r2SCAN+rVV10 predicts that KNiPS4 [P42/mnm] has a bulk over shear modulus of 2.64, a longitudinal sound speed of 3.63 km/s, a transverse sound speed of 1.82 km/s, a mean sound speed of 2.04 km/s, a Debye temperature of 206 K and a minimum lattice thermal conductivity of 0.47 W/(m K).

r2SCAN shifted to the HSE06 gap predicts that trigonal ZnEuAsH [P3m1] has a refractive index at long wavelengths of 3.25, an electronic permittivity of 10.6, a refractive index at 589 nm of 3.83, a birefringence at long wavelengths of 0.192, a birefringence at 589 nm of 0.196 and an onset of direct absorption at 1 per μm of 1.61 eV.

r2SCAN meta-GGA gives monoclinic CuPt5Y4 [C2/m] a mean Bader basin volume (Y) of 14.6 Å³, a mean Bader basin volume (Pt) of 25.8 Å³ and a mean Bader basin volume (Cu) of 14.1 Å³.

r2SCAN meta-GGA predicts that tetragonal Zr3Ge [P4_2/n] has a formation energy of -0.60 eV per atom.

r2SCAN+rVV10 predicts that trigonal TaY2S5 [P-3] has a formation energy of -1.92 eV per atom.

RS-DDH predicts that the Cr_Al defect in pseudobrookite-type TiAl2O5 (8.33% Cr doping) has a calculated widest gap near the Fermi level of 4.769 eV, a calculated gap between filled and empty levels of 4.769 eV, a net spin moment of the cell of 3 μB and a largest spin moment on one atom of 2.534 μB.

r2SCAN+U shifted to the HSE06 gap gives rhombohedral PbMoB2O6 [R-3] a refractive index at long wavelengths of 2.13, an electronic permittivity of 4.52, a refractive index at 589 nm of 2.17, a birefringence at long wavelengths of 0.114, a birefringence at 589 nm of 0.087 and an onset of direct absorption at 1 per μm of 1.79 eV.

r2SCAN meta-GGA gives SrB2S4 [Cccm] a quadrupole coupling size (B) of 0.106 MHz and a highest NQR line (B) of 0.053 MHz.